First-principles data

formula	symmetry	system	method	calculated band gap [eV]
Ge0.114Pb0.886Te	Fm-3m	random alloy	HSE	1.2
La4 O1	Pm-3m	-	r2SCAN+rVV10	0.0
Ag1 Cu1 Sr1 Te2	I-4m2	-	WC	0.4
Bi1 S2 Sc6 Se3	C2/m	-	r²SCAN	0.0
Mg1 Na2 Sn1	P6_3/mmc	-	HSE	0.3
La2 Se4 Sr1	Fd-3m	-	mTASK	4.0
2H-vanadium disulfide	-	-	r2SCAN+rVV10	0.1
AuInO2	C2/m	-	HSE	0.8
Al3 As2 Sb1	Pmn2_1	-	HSE	1.3
Cd3 Mg3 S4 Te2	P3m1	-	HSE	1.5
Br8 Cu1 Ga2 Rb1	P-3	-	HSE	3.1
Ac2 Cs3 Np1 Te6	C2/m	-	HSE	2.0